DFT results

crystal  symmetry  theory  result
chalcopyrite CuBS2  -  hybrid DFT (HSE06)  cell volume V (Z = 4) 226.0 Å³; volume per atom 14.12 Å³
gallium sesquioxide  R-3  DFT-LDA  unit cell volume (hexagonal axes) 305.8 Å³; number of atoms in the cell 30; volume per atom 10.19 Å³
Mo2NbW5  Cmmm  r²SCAN+SOC  unit-cell volume 514.4 Å³; number of formula units Z 4; volume per atom 16.08 Å³
Sc3Ru2IrAl3  P-62m  r²SCAN+SOC  conventional cell volume 152.3 Å³; number of formula units Z 1
ReTeSe  F-43m  DFT (r2SCAN)  conventional cell volume 1089 Å³; number of atoms in the cell 48
cobalt diphosphide  Pnnm  DFT (r2SCAN)  conventional cell volume 77.76 Å³; number of formula units Z 2
MgNi4O8  R-3m  r²SCAN+U+rVV10  unit cell volume (hexagonal axes) 399.4 Å³; number of atoms in the cell 39
Ti3NbC4  R-3m  DFT (PBEsol)  cell volume V (hexagonal axes, 24 atoms) 244.6 Å³